- KBa5BiZn3Ge5O21 (P21): DFT (r2SCAN) unit-cell volume 1197 Å³, number of formula units Z 2, volume per atom 16.62 Å³
- TaV5N6 (P-62m): DFT (PBEsol) unit cell volume (12 atoms) 104.6 Å³
- VGe2 (vanadium digermanide) (P6222): hybrid DFT (HSE06) cell volume V 127.6 Å³, number of formula units Z 3
- B2 TiRu (Pm-3m): DFT (PBEsol) conventional cell volume 28.21 Å³, number of atoms in the cell 2
- rocksalt lanthanum mononitride (Fm-3m): DFT (r2SCAN) cell volume 149.3 Å³, number of formula units Z 4
- CoPt (R-3m): DFT (LDA) unit-cell volume (hexagonal axes) 76.51 Å³, number of formula units Z 3
- PbWO3 (Cmmm): DFT (PBEsol) unit cell volume 127.1 Å³, number of atoms in the cell 10, volume per atom 12.71 Å³
- BaAsF (Cmcm): HSEsol+SOC cell volume V (12 atoms) 280.3 Å³, volume per atom 23.36 Å³
- ordered In0.125Ga0.375Al0.5As (R3m): GFN1-xTB (tight binding) unit-cell volume (hexagonal axes) 1099 Å³, number of atoms in the cell 48
- GeBr2 (germanium(II) bromide) (P-3m1): DFT (LDA) conventional cell volume (Z = 1) 81.51 Å³
- MgCd2Se2Te (Cm): PET-OMAD-S (machine-learned potential) cell volume V (12 atoms) 355.7 Å³
- InTe (indium(II) telluride) (Immm): PET-OMAD-S (machine-learned potential) conventional cell volume 231.8 Å³, number of formula units Z 4, volume per atom 28.97 Å³